DFT results

r²SCAN+U predicts that cubic Rb4Ag3NpBr12 (Im-3m) has a mean atomic volume of 34.1 Å3/atom.

r2SCAN predicts that BaPdSnGe2 (I4mm) has an abs. cross section per particle volume (small sphere in water, 400–700 nm) of 16 μm²/μm³ and an abs. cross section per particle volume (small sphere in water, 700–1350 nm) of 6.3 μm²/μm³.

r²SCAN+rVV10 predicts that orthorhombic ordered CdTe0.75S0.25 (Pmn21) has a shear modulus G of 13.8 GPa, a tensile modulus of 37.6 GPa, a lateral contraction ratio ν of 0.37, a mass per unit volume of 5.62 g/cm³, a bulk modulus of elasticity of 46.7 GPa and a universal elastic anisotropy (AU) of 0.27.

HSE06 + SOC gives electrons in dolomite-type BaTi(BO3)2 (R-3) a thermopower at 600 K for a doping level of 1e+18 cm⁻³ of -722 μV/K, a thermopower at 600 K for a doping level of 1e+19 cm⁻³ of -524 μV/K, a thermopower at 600 K for a doping level of 1e+20 cm⁻³ of -326 μV/K and a thermopower at 600 K for a doping level of 1e+21 cm⁻³ of -138 μV/K.

r2SCAN gives cubic TiTaMo2 (Fm-3m) (remark: metallic, and in good metals electrons carry most of the heat) a Pugh's ductility index (B/G) of 4.97, a speed of longitudinal sound waves of 4.95 km/s, a transverse elastic wave velocity vt of 1.97 km/s, a mean sound speed of 2.24 km/s, a θ_Debye of 263 K and a κ_min of 0.77 W m-1 K-1.

HSE06 + SOC predicts that orthorhombic HfPtSi (Pnma) has a Seebeck coefficient α at 300 K without doping of -10 μV/K, a Seebeck coefficient α at 600 K without doping of -13 μV/K and a Seebeck coefficient α at 900 K without doping of -19 μV/K.

HSE06 predicts that the silver-phosphorus pair (AgCd–PTe) in cadmium(II) telluride (CdTe) (remark: the host may rearrange around Ag_Cd–P_Te(0)) has a total magnetization for charge state q = 0 of 0 Bohr magnetons.

r2SCAN predicts that monoclinic Rb3YbF6 (P21/c) has a net magnetization of 0.057 T.

PET-OMat-S (machine-learned potential) gives orthorhombic ScNiZnAl (Imm2) a Voigt–Reuss–Hill shear modulus of 44.49 GPa, an E_Hill of 117.4 GPa, a Poisson's ratio νH in the Hill approximation of 0.320, a longitudinal sound speed in the polycrystalline material of 5.549 km/s, an isotropic aggregate VS of 2.857 km/s and a ΘD (elastic) of 386.8 K.

HSE06 + SOC gives holes in RbCaAs (P4/nmm) a maximum PF/τ at 300 K of 23 ×10¹⁰ W/(m K² s), a maximum PF/τ at 600 K of 26 ×10¹⁰ W/(m K² s) and a maximum PF/τ at 900 K of 26 ×10¹⁰ W/(m K² s).

r²SCAN+rVV10 gives non-crystalline Ge35Te46Se19 (remark: a learned potential made the glass) a dielectric constant (electronic part) of 12.7 and a static dielectric constant (electronic + ionic) of 21.8.

HISS+SOC predicts that trigonal CaGeSeO6 (P312) has a theoretical energy gap of 6.09 eV.

r2SCAN predicts that orthorhombic LaCoGe (Pnma) has an electric field gradient Vzz at La of -12.5 ×10²¹ V/m², a ηQ(La) of 0.85, a magnitude of the La quadrupole coupling constant of 62.2 MHz, a highest nuclear quadrupole resonance frequency of lanthanum of 12.3 MHz, an electric field gradient Vzz at Co of 4.42 ×10²¹ V/m² and a ηQ(Co) of 0.51.

r²SCAN+rVV10 predicts that orthorhombic CsDyZnS3 (Cmcm) has a mean energy of the filled sulfur 3p states measured from the valence band edge of -1.70 eV.

r2SCAN gives orthorhombic barium metavanadate (BaV2O6) (C222) a peak center of the strongest Raman line of 1001 cm⁻¹, a strongest Raman peak area as % of total spectral area of 26, a scattering efficiency of the strongest Raman line of 280 ×10⁻⁹ per cm per sr, a total Raman scattering efficiency S of 1100 ×10⁻⁹ per cm per sr and an average electronic permittivity εel of 3.60.

HSE06 gives trigonal RbSnAs (P3m1) a softest optical mode frequency at q = 0 (negative if unstable) of 63.39 cm⁻¹.

DD-r²SCANH with spin-orbit coupling gives hexagonal HgMoTe2 (P63/mmc) a DD-r²SCANH direct–fundamental gap difference Eg,dir − Eg of 0.08 eV.

HSE06 gives rhombohedral MgPb4S5 (R-3m) (ε_[11-20] = -1.5%, uniaxial) a theoretical minimum direct band gap of 1.071 eV, a strain-induced change in total energy of 1.175 meV/atom and a tension-positive uniaxial stress of -0.984 GPa.

r²SCAN+rVV10 predicts that AuTaSbS5 (P-1) has a net magnetization of 0.00 Bohr magnetons per atom.

GW (G0W0 from r²SCAN) gives triclinic C6H2B2Cl2S4 (P-1) (pressurized to 2 GPa) a theoretical minimum direct band gap of 4.600 eV.

r2SCAN gives triclinic Na2CaS3 (P-1) an energy above hull (E_hull) of 79 meV/atom, an atomization energy per atom of 3.60 eV/atom and a mass per unit volume of 2.13 g/cm³.

DD-RSH-CAM with spin-orbit coupling gives monoclinic Ca2BiScO6 (P21/c) a theoretical energy gap of 5.03 eV.

r²SCAN+U gives Sc2AlCrO6 (R3) an in-plane (ab) hole effective mass of 8.4 m0 and an effective mass of holes in the c direction of 12 m0.

r2SCAN gives Ca5(AsO4)3F (P-1) an εs of 10.7.